r²SCAN+rVV10 gives triclinic C15H15ClN4O4 [P-1] a formation energy of -0.14 eV/atom.
r²SCAN+rVV10 gives amorphous As29Te56Se15 (remark: a learned potential made the glass) a harmonic heat capacity (500 K) of 0.235 J/(g K) and a harmonic heat capacity (600 K) of 0.235 J/(g K).
DFT-r2SCAN predicts that Zr2TiNi3PdAs4 [Pm] has an electrons per atom (filled shells, Pd 4d) of 9.1, a band centre from the Fermi level (filled shells, Pd 4d) of -4.08 eV, an electrons per atom (filled shells, As 4s) of 1.6, a band centre from the Fermi level (filled shells, As 4s) of -12.19 eV, an electrons per atom (filled shells, As 4p) of 3.8 and a band centre from the Fermi level (filled shells, As 4p) of -4.33 eV.
DFT-PBEsol gives InAl2N3 [P3m1] (+2.25% biaxial strain in the (10-10) plane) a lowest optical phonon at the zone centre (negative if imaginary) of 60.26 cm⁻¹.
DFT-r2SCAN gives SmEr3S6 [P21/m] a bulk modulus of 80 GPa.
DFT-r2SCAN gives triclinic LiInSnTe3Se [P1] an electron effective mass of 0.52 m_e.
DFT-r2SCAN predicts that monoclinic intermetallic FeRh3Ir [P21/m] has a mean Bader charge (Fe) of 0.77 e, a mean Bader charge (Rh) of -0.15 e and a mean Bader charge (Ir) of -0.32 e.
Boltzmann equation in PET-OMat, on a structure that the potential relaxed and DFT didn't predicts that monoclinic Gd4O4Se3 [Cm] (temperature: 300) (remark: without scattering by spins) has a mean lattice thermal conductivity at 300 K by the Boltzmann equation in a learned potential of 5.50 W/(m K), a lattice thermal conductivity in its best direction at 300 K by the Boltzmann equation in a learned potential of 8.58 W/(m K), a lattice thermal conductivity in its worst direction at 300 K by the Boltzmann equation in a learned potential of 2.28 W/(m K), a ratio of the best direction's lattice thermal conductivity to the worst's at 300 K by the Boltzmann equation in a learned potential of 3.77, a mean lattice thermal conductivity with one isotope of each element at 300 K by the Boltzmann equation in a learned potential of 5.62 W/(m K) and a lattice thermal conductivity along a at 300 K by the Boltzmann equation in a learned potential of 5.63 W/(m K).
TM gives tetragonal intermetallic Zr3Sc3Ru2Pt4 [I4/mmm] a density of states within about 0.4 eV of the Fermi level of 0.632 states/eV per atom.
DFT-r2SCAN gives rhombohedral intermetallic Ba3Pt7Cu2 [R-3m] a mean Bader basin volume (Ba) of 21.9 Å³, a mean Bader basin volume (Pt) of 20.8 Å³ and a mean Bader basin volume (Cu) of 12.3 Å³.
DFT-r2SCAN predicts that tetragonal intermetallic Zr4MnZn3 [P4/mmm] has a shear modulus of 41.1 GPa, a Young's modulus of 109 GPa, a Poisson ratio of 0.32, a density of 6.91 g/cm³, a hydrostatic bulk modulus of 101 GPa and a universal anisotropy index of 2.3.
r²SCAN with HSE06 band edges predicts that a sulfur self-interstitial (S_i) in trigonal barium silver sulfide (BaAg2S2) [P-3m1] (Δμ at the growth limit of lowest defect ΔHf) has a formation energy with Fermi level at valence band top (charge 0) of 1.35 eV, a formation energy with Fermi level at valence band top (charge -1) of 3.26 eV and a formation energy with Fermi level at valence band top (charge -2) of 4.81 eV.